At the PET-OMAD-S (machine-learned potential) level, ordered Rh5Sn0.5Ge2.5 (space group Pm) shows a unit cell volume of 225.7 Å³, a number of atoms in the cell of 16 and a volume per atom of 14.11 Å³.
At the r2SCAN level, LaThN2I (space group P21/m) shows a conventional cell volume of 261.1 Å³ and a number of formula units Z of 2.
According to r2SCAN, Ga1 Ge1 Y2 (space group P21/m) has a volume of the unit cell (Z = 2) of 185.8 Å³.
According to PBEsol, Ge1 Mg2 O6 Sn1 (space group R3) has a unit cell volume (hexagonal axes) of 315.8 Å³ and a number of formula units Z of 3.